Crystal; Space group; Theory; Cell volume V (Z = 2) [Å³]
AgZrNS; #31; r2SCANh; 139.8